Computed values

1. HfZrGe2O8 [I-4]: DFT-PBE volume of the conventional unit cell 256.8 Å³, number of formula units Z 2
2. 2H delafossite CuInO2: DFT-PBE volume of the conventional unit cell 114.2 Å³, number of formula units Z 2, volume per atom 14.28 Å³
3. Ni2PtGa [P4/mmm]: DFT (r2SCAN) volume of the conventional unit cell 49.96 Å³, number of atoms in the cell 4
4. Cd3ZnSe4 [I-42m]: r2SCAN+rVV10+SOC volume of the conventional unit cell 427.9 Å³, number of formula units Z 2
5. In2GaAs2Sb [Imm2]: DFT-PBEsol volume of the conventional unit cell (12 atoms) 339.3 Å³
6. MgCrO4 [C2/m]: DFT (r2SCAN) volume of the conventional unit cell (48 atoms) 592.3 Å³, volume per atom 12.34 Å³
7. Ca3SnSe4 [P4/mmm]: DFT (r2SCAN) volume of the conventional unit cell (Z = 1) 212.2 Å³
8. GeSc2Se4 [I-4m2]: PET-OMat-S (machine-learned potential) volume of the conventional unit cell (Z = 2) 334.9 Å³
9. Y2Zn6Mg [P-3m1]: DFT (r2SCAN) volume of the conventional unit cell (9 atoms) 168.2 Å³
10. Al3B2N4P [Imm2]: PET-OMat-S (machine-learned potential) volume of the conventional unit cell (Z = 2) 197.2 Å³
11. NiHfO3 [R3c]: DFT-PBEsol volume of the conventional unit cell (hexagonal axes, 30 atoms) 328.2 Å³
12. In2CO [R-3m]: MACE-MPA-0 (machine-learned potential) volume of the conventional unit cell (hexagonal axes) 370.6 Å³, number of formula units Z 6, volume per atom 15.44 Å³